First-principles data

LaScSb(103) slab in I4/mmm, No. 139, a half layer of Sc termination above Sb
functional: r²SCAN+rVV10
work function φ: 3.5 eV

YBCO6.5 (Ba<sub>4</sub>Y<sub>2</sub>Cu<sub>6</sub>O<sub>13</sub>) in Pmmm, No. 47, (001) facet, 2 Cu termination above 4 O
functional: r²SCAN
work function φ: 5.7 eV

NiCuAl<sub>3</sub>, film with its surfaces parallel to the (11-20) planes, t ≈ 8 Å, outermost Al atoms replaced with Co
functional: GGA-PBEsol
work function φ: 4.7 eV

Ir6ZnGa4Al in P4mm, (110) surface
functional: r²SCAN
work function φ: 5.1 eV

Na<sub>5</sub>Pd<sub>2</sub>Tl<sub>5</sub>(201) slab in C2/m, No. 12
functional: r²SCAN
work function φ: 2.5 eV

Mn<sub>2</sub>NiAl<sub>3</sub>(110) slab in P4/mmm, No. 123, slab thickness = 5.9 Å
functional: WC
work function φ: 4.4 eV

InGaTe, (11-20) film, about 8 Å thick, with Sc for the outermost In
functional: v2-sregTM
work function φ: 4.6 eV

MnCoNi2 in I4/mmm, (100) surface, 5.2 Å film
functional: LDA
work function φ: 4.6 eV